Task: estimate the r²SCAN result for a neutral Pd-site vacancy (V_Pd) in half-Heusler ScPdBi (F-43m) (palladium-rich environment).
Answer: formation energy 1.55 eV